Calculated properties

Hf3IrN (Cmcm) by r²SCAN -> distance to the convex hull 0.0 meV/atom, cohesion energy 7.51 eV atom⁻¹, N(EF) 0.38 per eV per atom, band value of the electronic specific heat coefficient 4.45 mJ/(mol K²), mass per unit volume 15.1 g/cm^3, spin-orbit-corrected formation energy per atom -1.316 eV atom⁻¹
TaWMoAs3 (#146), at the lattice parameters of TaWMoP3 by PBEsol+DMFT -> Sommerfeld coefficient γ 7.206 mJ/(mol K²)
BaYCuTe3 (#63) by r2SCAN+rVV10, harmonic -> r2SCAN ratio of the top to the bottom of the first phonon gap (1 if gapless) 1, r2SCAN-calculated energy of zero-point motion 19.1 meV/atom, harmonic vibrational entropy at 298 K from r2SCAN 270.0 J/(mol K)
TaV2N3 (#155), at the lattice parameters of TaW2N3 by PBEsol+DMFT -> Sommerfeld coefficient γ 1.278 mJ/(mol K²)
barium cuprate (BaCuO2) (#152) by r²SCAN -> distance to the convex hull 91 meV/atom, cohesion energy 4.68 eV atom⁻¹, N(EF) 0.09 per eV per atom, band value of the electronic specific heat coefficient 0.84 mJ/(mol K²), mass per unit volume 5.90 g/cm^3
VRhSb (#216) by PBEsol+DMFT -> Sommerfeld coefficient γ 27.168 mJ/(mol K²)
Al2B3N5 (#44) by r²SCAN -> lowest optical-branch frequency at the BZ center (negative for an imaginary mode) 255.4 cm-1, mean coefficient of linear thermal expansion at T = 300 K 2.724 10⁻⁶/K, Grüneisen parameter at 300 K 0.926, isobaric heat capacity at 300 K 118.0 J/(mol K), entropy at 298.15 K 66.07 J/(mol K)
ZrPdAl2 (#123) by r²SCAN -> distance to the convex hull 66 meV/atom, cohesion energy 4.98 eV atom⁻¹, N(EF) 0.31 per eV per atom, band value of the electronic specific heat coefficient 2.92 mJ/(mol K²), mass per unit volume 6.29 g/cm^3
SrCuF6 (#12), at the lattice parameters of CaCuF6 by PBEsol+DMFT -> Sommerfeld coefficient γ 23.336 mJ/(mol K²)
HfGa4Al (#11) by r²SCAN -> distance to the convex hull 121 meV/atom, cohesion energy 3.73 eV atom⁻¹, N(EF) 0.30 per eV per atom, band value of the electronic specific heat coefficient 4.26 mJ/(mol K²), mass per unit volume 7.74 g/cm^3, spin-orbit-corrected formation energy per atom -0.175 eV atom⁻¹
Sc5Ga2Te2 (#64) by r²SCAN -> distance to the convex hull 0.0 meV/atom, cohesion energy 4.36 eV atom⁻¹, N(EF) 0.42 per eV per atom, band value of the electronic specific heat coefficient 8.91 mJ/(mol K²), mass per unit volume 5.14 g/cm^3, spin-orbit-corrected formation energy per atom -0.985 eV atom⁻¹
MgCdV2O7 (C2) by r²SCAN -> Grüneisen parameter at 300 K 0.652, isobaric heat capacity at 300 K 203.5 J/(mol K), entropy at 298.15 K 231.1 J/(mol K)
Sr2NiIr3As4 (#115) by r²SCAN -> distance to the convex hull 81 meV/atom, cohesion energy 4.76 eV atom⁻¹, N(EF) 0.53 per eV per atom, band value of the electronic specific heat coefficient 12.4 mJ/(mol K²), mass per unit volume 9.88 g/cm^3, spin-orbit-corrected formation energy per atom -0.641 eV atom⁻¹
Ir2AuGa2 (P4/mbm) by r²SCAN -> distance to the convex hull 81 meV/atom, cohesion energy 4.94 eV atom⁻¹, N(EF) 0.41 per eV per atom, band value of the electronic specific heat coefficient 4.85 mJ/(mol K²), mass per unit volume 15.69 g/cm^3, spin-orbit-corrected formation energy per atom -0.254 eV atom⁻¹
Sm3FeAlS7 (#173) by r²SCAN -> vib. entropy (50 K) 38 J/(mol K), vib. entropy (100 K) 119 J/(mol K), vib. entropy (200 K) 263 J/(mol K), vib. entropy (298 K) 367 J/(mol K), vib. entropy (600 K) 565 J/(mol K), vib. entropy (1000 K) 715 J/(mol K)
a-Ge43Se33Si24 by r2SCAN+rVV10 (remark: a learned potential made the glass) -> phonon entropy at 300 K 4.02 k_B per atom, zero-point energy 36.5 meV/atom